Computed values

MoPdTi₄ (space group P4/mmm) / r2SCAN meta-GGA / mean Bader basin volume (Ti) 12.9 Å³ / mean Bader basin volume (Mo) 22.0 Å³ / mean Bader basin volume (Pd) 22.4 Å³
Cl₄F₂Os (space group P1̄) / r2SCAN+rVV10 / field gradient Vzz (F) 12.7 ×10²¹ V/m² / field gradient's asymmetry (F) 0.10